Calculated properties

formula  space group  case  functional  remark  result
glassy 31.7Al₂O₃–62.1SiO₂–6.2Ta₂O₅ (mol%)  -  -  r2SCAN  a learned potential made the glass  energy of formation per atom -2.983 eV/atom
ZrCuSiAs-type LaZnAsO  -  valence-band holes  r2SCAN with spin–orbit coupling  The undoped crystal's own electrons and holes change the coefficient by 10 μV/K or more up to 10¹⁸ per cm³ at 900 K, and the second set's often at heavier doping and lower temperature too. Those values hang on the gap, and on giving electrons and holes the same relaxation time. r2SCAN usually makes a gap too narrow. HSE06 gives these bands a gap of 1.21 eV  Seebeck coefficient at room temperature and a carrier concentration of 1e+18 cm⁻³ 453 μV/K; Seebeck coefficient at room temperature and a carrier concentration of 1e+19 cm⁻³ 267 μV/K; Seebeck coefficient at room temperature and a carrier concentration of 1e+20 cm⁻³ 132 μV/K; Seebeck coefficient at room temperature and a carrier concentration of 1e+21 cm⁻³ 44 μV/K
Li2ZrI6  R-3  -  HSE06+D3  -  mass density 4.564 g cm⁻³; mean nearest-neighbor separation 2.882 Å; a-axis length 7.220 Å; lattice constant c 20.95 Å; average Zr-site bond length (6 nearest neighbors) 2.859 Å
Ba₂Cd₃O₅  Immm  -  r2SCAN  no self-trapped carrier was found  EST (electron) 0.00 eV
Tl₂TeBr₂Cl₄  I4/m  -  r2SCAN+rVV10  -  V/N 29.4 Å3/atom
Am₂ZrTiO₆  I4/m  -  r2SCAN+U  -  V/N 12.9 Å3/atom
La2NiCuBi4  P-4m2  -  r2SCAN+rVV10  -  size of the Cu NMR quadrupolar coupling CQ 1.70 MHz; Cu NQR frequency ν_NQR (highest line) 0.849 MHz
Y₅Mg  Cm  -  r2SCAN  -  ρλ product along the least favorable axis 65.2 ×10⁻¹⁶ Ω m²
Tb3Si2O6Cl5  C2/m  -  HSE06  -  optical dielectric constant 2.94; refractive index 1.71; optical birefringence 0.046; below-bandgap Fresnel reflectance 0.069; optical polarizability 29.3 Å³ per formula unit
Ti2W  I4/mmm  +3% biaxial strain in the (001) plane, other dimensions held  LDA  -  calculated band gap 0.00 eV
Ba₃SSe₂  Immm  -  PBEsol  doubtful  electron band mass 0.41 m_e
YSc₂N₃  Immm  -  r2SCAN  without LO-TO splitting  highest Γ-point phonon frequency 557 cm⁻¹
Ba2Si  Pnma  -  r2SCAN  -  K0 24 GPa
MnGeBO₅  Pnnm  -  r2SCAN+U  -  net magnetic moment μ 0.00 μ_B/atom
W2Pt2C  P63/mmc  -  r2SCAN  -  K0 300 GPa
BaAgAsS₃  C2/m  -  r2SCAN+rVV10  -  effective mass of holes at 2° to the c-axis 1.0 m_e; hole effective mass along b 1.4 m_e; hole effective mass at 2 degrees from the direction perpendicular to the bc plane 1.7 m_e
ScMg₁₄Zn  P4/mmm  -  r2SCAN  -  ρλ product along the least favorable axis 20.9 ×10⁻¹⁶ Ω m²
Mg₃In₂S₆  R3  -  r2SCAN+rVV10  -  E_f -1.21 eV/atom
NiSe₂Cl  C2/m  -  r2SCAN+rVV10  -  dNN(Ni–Cl) 2.24 Å; dNN(Ni–Se) 2.33 Å; nearest-neighbour Se–Se distance 2.35 Å
Ag₂In₂SiS₆  Cc  valence-band holes  HSE06 with spin–orbit coupling  -  highest power factor normalised by the relaxation time at room temperature 7.1 ×10¹⁰ W/(m K² s); highest power factor normalised by the relaxation time at 600 K 17 ×10¹⁰ W/(m K² s); highest power factor normalised by the relaxation time at 900 K 23 ×10¹⁰ W/(m K² s)
thulium oxyiodide  P4/nmm  at 300 kelvin  r2SCAN+rVV10  -  cubic anharmonic force as a percentage of the harmonic force at classical thermal displacements 14; percentage share of four-phonon interactions in the scattering of heat-conducting phonons 11; percent of lattice heat conduction due to interband phonon tunneling 2
AlWO₄  P2₁/c  -  r2SCAN+U shifted to the HSE06 gap  -  zero-frequency electronic refractive index 2.33; optical dielectric constant 5.42; refractive index at a wavelength of 589 nm 2.42; Δn(λ → ∞) 0.144; refractive-index anisotropy at 589 nm 0.329; threshold energy for direct absorption of 1 per micrometer 1.06 eV
C16H20Gd2O20S2  P-1  -  r2SCAN+rVV10  -  size of the S NMR quadrupolar coupling CQ 2.62 MHz; S NQR frequency ν_NQR (highest line) 1.37 MHz
Sr₂Pt₆BSb  R3̄m  substitutional P impurity at the B site (PB), sublattice concentration 1/4  LDA  doubtful: it includes the strain energy of another functional's geometry  energy of substitution 0.48 eV
InGa₄Sb₅  R3m  -  r2SCAN+rVV10  -  mean In on-site force constant 136 N/m; mean Ga on-site force constant 125 N/m; mean Sb on-site force constant 148 N/m
SrAl₂Ge₂  I4/mmm  (103)-oriented surface  r2SCAN  -  work function Φ 3.71 eV
In₂Al₃P₅  Cm  substitutional Ga impurity at the Al site (GaAl) (site 2 of 3), sublattice concentration 1/9  PET-OMAD-S (machine-learned potential)  -  energy of substitution 0.37 eV
Ag3PO4  Pmn21  -  r2SCAN  signs depend on the cell's orientation  piezoelectric charge constant (d15) 5.6 pC/N; piezoelectric charge constant (d24) 67.5 pC/N; piezoelectric charge constant (d31) 6.5 pC/N; piezoelectric charge constant (d32) 11.8 pC/N; piezoelectric charge constant (d33) -17.1 pC/N
Mo₅Al₂C₂N  R3̄m  -  LDA  -  electronic DOS in a window of about ±0.2 eV centered on the Fermi energy 0.818 states/eV per atom
Cs₇Fe₂O₈  P2₁/c  -  HSE06  -  calculated minimum direct band gap 1.56 eV
BaZnTe₂O₇  Ama2  under an applied pressure of 7.5 GPa  PBEsol  -  min. optical phonon freq. at Γ (imag. as negative) 64.42 cm⁻¹; average ε∞ 4.639; directionally averaged long-wavelength refractive index 2.154
TiCl₄·5H₂O  C2/c  -  r2SCAN+rVV10  -  hull distance 0.0 meV per atom; E_coh 3.71 eV/atom; mass density 1.96 g cm⁻³